Computed values

trigonal SrZnAsO [P-3m1, #164], at 600 K by r2SCAN meta-GGA → lattice thermal conductivity (a) 4.5 W/(m K), lattice thermal conductivity (b) 4.5 W/(m K), lattice thermal conductivity (c) 2.9 W/(m K)
hexagonal Ce2HTe2F [P-6m2, #187] by r2SCAN meta-GGA → nearest neighbours (Ce–F) 2.44 Å, nearest neighbours (Ce–H) 2.44 Å, nearest neighbours (Ce–Te) 3.27 Å
K2RuCl2F4 [C2/m] by r2SCAN meta-GGA → quadrupole coupling size (Ru) 235 MHz, highest NQR line (Ru) 69.0 MHz, field gradient Vzz (Cl) 16.2 ×10²¹ V/m², field gradient's asymmetry (Cl) 0.26, quadrupole coupling size (Cl) 32.0 MHz, highest NQR line (Cl) 16.2 MHz
triclinic Sr2Al3Ga5S14 [P1, #1] by r2SCAN meta-GGA → formation energy -1.3 eV per atom
A-type cerium(III) oxide by HSE06 hybrid DFT → sizes of the largest moments within atomic spheres (Ce) 0.93 μB
Sr3LaWN5 [C2/c] by r2SCAN meta-GGA → magnetic moment 0.0 μB per atom
trigonal Cd5ZnS5Se [P3m1, #156] by DFT (PBEsol) → formation energy -0.6 eV per atom
rhombohedral Ca4Pd2Pt [R-3m, #166] by r2SCAN meta-GGA → unscreened plasma energy of free electrons 3.24 eV, lowest plasmon 9.79 eV, plasmonic quality −ε1/ε2 at 633 nm 0.36, sunlight absorbed by an opaque piece 40 %, daylight through a 10 nm film 35 %, width of hyperbolic range 0.00 eV
tetragonal Sr3Hf2S7 [I4/mmm, #139], on the lattice of Ba3Hf2S7 by r2SCAN meta-GGA → electron effective mass 0.28 electron masses
O1-nickel dioxide [P-3m1, #164], -1.5% uniaxial strain along [0001] by LAK → electron effective mass 0.86 electron masses
triclinic KCrSn2Br8 [P-1, #2], 119Sn Mössbauer spectrum by r2SCAN+rVV10 → isomer shift against CaSnO3 or SnO2 (Sn) 3.93 mm/s, quadrupole splitting (Sn) 0.61 mm/s, field gradient Vzz (Sn) -7.31 ×10²¹ V/m², field gradient's asymmetry (Sn) 0.27
sillimanite (Al2SiO5) [Pnma], As substituting for Si, 1 in 4 by r2SCAN meta-GGA → lattice constant a 7.774 Å, lattice constant b 5.823 Å, lattice constant c 7.424 Å, mean distance from the doped site to its 4 nearest neighbours 1.809 Å, change in volume per atom 1.190 %
trigonal Cs3LiPu2Br9 [P-3m1, #164] by r2SCAN+U → plasma frequency 0.28 eV, rms Fermi velocity 0.52 ×10⁵ m/s, resistivity times mean free path 354 ×10⁻¹⁶ Ω m², lowest plasma frequency 0.12 eV, highest plasma frequency 0.33 eV, resistivity times mean free path along best axis 256 ×10⁻¹⁶ Ω m²
Fm-3m Cu(111) on Fd-3m Si(110), fit 4 by r2SCAN+rVV10 with HSE06 band edges (remark: this method failed a lab check: a barrier's change between two metals on one substrate) → electron barrier 0.641 eV, hole barrier 0.475 eV; vs measured: Cu on Si: Schottky barrier for electrons = 0.69 eV (n-type, etched surface), Schottky barrier for holes = 0.46 eV (300 K)
YNiHgGe2 [I-4m2], +2.25% biaxial strain in the (001) plane, other dimensions held by HISS → theoretical band gap 0.0 eV
spinel nickel germanate, +2% biaxial strain in the (001) plane by HSE06 hybrid DFT (remark: without LO-TO splitting) → highest zone-center phonon 751 cm⁻¹